Calculated properties

crystal, space group, functional, remark, result
V4Se3S5, Cm, rVV10, another spin order may be lower, net magnetic moment 2.55 μB per formula unit
CoInSn2, #65, r2SCAN meta-GGA, -, net magnetic moment 0.00 μB/formula unit
CsAlSbI7, #8, r²SCAN+rVV10, -, total magnetic moment 0.00 μB per formula unit
CdCoTe2, #160, DFT-LDA, not the ground state, net magnetic moment per f.u. 1.93 μ_B
ZrMnZnCu3, #160, HSEsol, another spin order may be lower, total magnetic moment 3.94 μB per formula unit
Th2Al2C3, #58, DFT (PBEsol), -, net moment 0.00 μB/formula unit
PdPtFeTe6, #149, BLYP, another spin order may be lower, total magnetic moment 0.67 μB per formula unit
ZrMnPd14, #123, r2SCAN meta-GGA, -, net moment per formula unit 5.67 μB
L12 FePt3, Pm-3m, r2SCAN meta-GGA, -, total magnetic moment per formula unit 0.00 μB
CuMg9O10, #12, r2SCAN meta-GGA, -, net magnetic moment 0.00 μB per formula unit
SrEr2Te4, #62, r²SCAN+rVV10, 4f moments left out, magnetic moment 0.00 μB/formula unit
CoGa4Al, #140, r2SCAN meta-GGA, -, net magnetic moment 0.00 μB/formula unit